Computed values

Crystal  Symmetry  Functional  Result  experiment
Hg2Mn3O8  C2/m  r2SCAN+U  G 38 GPa; modulus of elasticity 104 GPa  -
Al2PI2Br  I-42d  r2SCAN  G 14 GPa; modulus of elasticity 33 GPa  -
Sr$_4$AlSn$_5$O$_{16}$  #8  r2SCAN  G 34 GPa; modulus of elasticity 91 GPa  -
Ba$_2$Zr$_3$MoF$_{20}$  #1  r2SCAN  G 17 GPa; modulus of elasticity 46 GPa  -
Ca$_3$TiN$_3$  #63  r2SCAN  G 47 GPa; modulus of elasticity 119 GPa  -
pyrite-type lead dioxide  -  r2SCAN+rVV10  G 66 GPa; modulus of elasticity 176 GPa  -
Ta$_4$NiAs  #97  r2SCAN  G 133 GPa; modulus of elasticity 334 GPa; Poisson's coefficient ν 0.26; mass density 14.8 g/cm³; B 231 GPa; elastic anisotropy index Aᵁ 0.04  -
VCrCo$_6$  #187  r2SCAN  G 119 GPa; modulus of elasticity 292 GPa; Poisson's coefficient ν 0.23; mass density 8.65 g/cm³; B 180 GPa; elastic anisotropy index Aᵁ 0.11  -
NiGaSn  #62  r2SCAN  G 52 GPa; modulus of elasticity 134 GPa  -
MgTiIrIn  F-43m  r2SCAN  G 45.0 GPa; modulus of elasticity 122 GPa; Poisson's coefficient ν 0.36; mass density 9.50 g/cm³; B 147 GPa; elastic anisotropy index Aᵁ 2.9  -
diindium pentatelluride(II)  -  r2SCAN+rVV10  G 11.2 GPa; modulus of elasticity 28.2 GPa; Poisson's coefficient ν 0.25; mass density 5.89 g/cm³; B 18.3 GPa; elastic anisotropy index Aᵁ 0.28  -
LaAgO$_3$  #57  r2SCAN  G 49.5 GPa; modulus of elasticity 129 GPa; Poisson's coefficient ν 0.31; mass density 6.53 g/cm³; B 109 GPa; elastic anisotropy index Aᵁ 0.48  -
Ag$_2$F$_5$  #12  r2SCAN  G 11.9 GPa; modulus of elasticity 31.7 GPa; Poisson's coefficient ν 0.33; mass density 5.19 g/cm³; B 28.2 GPa; elastic anisotropy index Aᵁ 13  -
Ca3Fe2B4C4AsP  Aea2  r2SCAN  G 75 GPa; modulus of elasticity 182 GPa  -
Ag$_6$SbAsS$_6$  #146  r2SCAN  G 9.6 GPa; modulus of elasticity 26.1 GPa; Poisson's coefficient ν 0.36; mass density 5.51 g/cm³; B 30.3 GPa; elastic anisotropy index Aᵁ 1.1  -
BCl3  P63/m  r2SCAN+rVV10  G 5.1 GPa; modulus of elasticity 12.7 GPa; Poisson's coefficient ν 0.24; mass density 1.96 g/cm³; B 8.1 GPa; elastic anisotropy index Aᵁ 0.78  BCl3 (hexagonal, P63): density 1.8 g/cm³ (calculated from crystal structure)